First-principles data

Task: estimate the r²SCAN result for TlGd3O (#221).
Answer: formation energy per atom -1.46 eV/atom

Task: estimate the r²SCAN+U shifted to the HSE06 gap result for Mo2P4O15 (#4).
Answer: refractive index for 589 nm light polarised at an angle of 4° to the a-axis 1.73, principal refractive index at 589 nm (axis nearly normal to the ab plane) 1.81 and refractive index at 589 nm for light polarized along b 1.84

Q: What does r²SCAN+U give for Na2CuVF7 (Pnma)?
A: The mean Na Bader volume is 8.8 Å³, the mean Cu Bader volume is 8.8 Å³, the mean V Bader volume is 7.9 Å³ and the mean F Bader volume is 14.7 Å³.

Q: What does HSE06 give for Al2GaZn4Au3Li10As10 (#5)?
A: The theoretical lowest direct bandgap is 0.85 eV, the D_calc is 5.62 g/cm3 and the E_compound − E_competing phases is 32 meV/atom.

Q: What does r²SCAN+rVV10 give for Tl2Cs3Te4 (#15)?
A: The density of states at the Fermi level with spin-orbit coupling is 0.33 per eV per atom.

Task: estimate the r²SCAN result for MgVO5As (#19).
Answer: first-neighbor distance r(As–O) 1.67 angstrom, first-neighbor distance r(V–O) 1.87 angstrom and first-neighbor distance r(Mg–O) 1.94 angstrom

Task: estimate the r²SCAN+rVV10 result for InNa2Cl5 (#63).
Answer: Vzz at the Na nucleus 0.64 ×10²¹ V/m², Na-site field-gradient asymmetry parameter 0.11, absolute value of eQV_zz/h at the sodium nucleus 1.61 MHz, highest zero-field quadrupole resonance frequency of the Na nuclei 0.804 MHz, Vzz at the In nucleus 15.2 ×10²¹ V/m² and In-site field-gradient asymmetry parameter 0.09

Task: estimate the r²SCAN+rVV10 result for SnCdTl2Te4 (#121) (absolute temperature 300 K).
Answer: median speed of the phonons responsible for heat conduction along the hardest heat-flow direction 0.88 km s⁻¹ and median relaxation time τ of the heat carriers in the most thermally resistive direction 9.4 ps

Q: What does TM give for Pt8Co (#139) (+1.5% biaxial strain in (001), no Poisson relaxation)?
A: The net magnetization is 0.41 μB/atom.

Task: estimate the r²SCAN+U result for Ni2HgK3F9 (#164).
Answer: conduction-band density-of-states effective mass 0.72 m_0, NC (300 K) 1.5e+19 per cm³, splitting between the lowest CB and the next like-spin CB 1.90 eV, effective mass of holes 4.6 m_0, m*_DOS,h 9.7 m_0 and valence-band effective DOS at room temperature 7.6e+20 per cm³

Task: estimate the r²SCAN+U result for CrAlFeO4 (#15).
Answer: 46 component of the elastic stiffness tensor in Voigt notation -5.2 GPa

Task: estimate the SevenNet-l3i5 (machine-learned potential) result for Pd3In2 (Fddd).
Answer: formation energy per atom -0.36 eV/atom

Task: estimate the r²SCAN result for SnAu5Sr6 (#71).
Answer: wavelength of the dip in reflectivity 450 nm and reflectance R(λ_dip) 24 %

Task: estimate the sX-LDA result for Mo3IrRhAl3 (P3m1).
Answer: theoretical band gap Eg 0.00 eV

Q: What does r²SCAN give for GaBaSi (#194)?
A: The average imaginary part of the interband relative permittivity (800–2500 nm) is 7.7.

Q: What does r²SCAN+rVV10 give for Y6LaTe8 (#225)?
A: The CIELAB lightness is 49, the color coordinate a* is -9, the yellowness (b*) is -10 and the CIELAB chroma is 14.